First-principles data

Q: What does DFT (r2SCAN) give for Sc4Rh2Zn (R-3m)?
A: The ρλ along the worst axis is 14.9 ×10⁻¹⁶ Ω m².

Task: estimate the DFT (r2SCAN) result for Mg2CdS3 (Cmc21).
Answer: volume 24 Å³/atom

Q: What does DFT (r2SCAN) give for HfTiFe$_2$Ir$_2$Ga$_2$ (P-4m2)?
A: The d$_{NN}$(Fe–Ga) is 2.59 Å, the d$_{NN}$(Ir–Ga) is 2.59 Å, the d$_{NN}$(Ti–Fe) is 2.59 Å, the d$_{NN}$(Ti–Ir) is 2.59 Å and the d$_{NN}$(Hf–Ir) is 2.65 Å.

Q: What does r2SCAN+rVV10 give for Y$_6$AlSe$_3$ (yttrium aluminum selenide) (P2$_1$/m)?
A: The largest magnetic moment from the spin density integrated over an atomic sphere is 0.22 μB.

Q: What does HSE06+D3(BJ) give for β-V$_2$O$_5$ (P2$_1$/m) (+2.4% biaxial strain in the (001) plane, other dimensions held)?
A: The lowest zone-center optical phonon frequency (negative if imaginary) is 87.40 cm-1.

Task: estimate the r2SCAN+rVV10 result for GeP$_3$ (R-3m).
Answer: mass density 3.86 g cm⁻³, E$_{compound}$ − E$_{competing}$ phases 19 meV atom⁻¹, atomization energy per atom 3.67 eV/atom and N(E$_F$) 0.20 per eV per atom

Q: What does r2SCAN+rVV10 give for ScPt$_3$ (111) grown on Hf$_2$Ge (112)?
A: The interface separation energy is 4.09 J m⁻², the minimum distance across the interface d$_{min}$ is 2.50 Å and the work function of ScPt$_3$ minus that of Hf$_2$Ge is 1.31 eV.

Task: estimate the DFT (r2SCAN) result for Y4Co3Zn (Pmm2).
Answer: ρλ along the worst axis 227 ×10⁻¹⁶ Ω m²

Q: What does r2SCAN + spin-orbit coupling give for electrons in CsCa(CO3)F (P-62m)?
A: The absolute Seebeck coefficient S(T = 300 K) at doping level N = 1e+18 cm⁻³ is -420 uV/K, the absolute Seebeck coefficient S(T = 300 K) at doping level N = 1e+19 cm⁻³ is -228 uV/K and the absolute Seebeck coefficient S(T = 300 K) at doping level N = 1e+20 cm⁻³ is -78 uV/K.

Q: What does r2SCAN with HSE06 band edges give for interstitial O (O$_{i}$) in Bi$_6$ZnO$_7$(PO$_4$)$_2$ (C2) (in the growth that favours it most)?
A: The ΔE$_f$(q = +1) with the Fermi energy at the VBM is 1.62 eV, the ΔE$_f$(q = 0) with the Fermi energy at the VBM is 2.64 eV and the ΔE$_f$(q = -2) with the Fermi energy at the VBM is 5.49 eV.

Q: What does DFT (r2SCAN) give for LiAuS (lithium gold sulfide) (Fddd)?
A: The total (electronic + ionic) dielectric constant is 10.

Task: estimate the DFT (r2SCAN) result for BaFeRuAs2 (I-4m2).
Answer: zz component of the Ba electric-field-gradient tensor in its principal axis system -9.13 ×10²¹ V/m², Ba-site field-gradient asymmetry parameter 0.02, Ba quadrupolar coupling magnitude 52.1 MHz, frequency of the uppermost Ba NQR line 26.0 MHz, zz component of the Fe electric-field-gradient tensor in its principal axis system 1.38 ×10²¹ V/m² and Fe-site field-gradient asymmetry parameter 0.07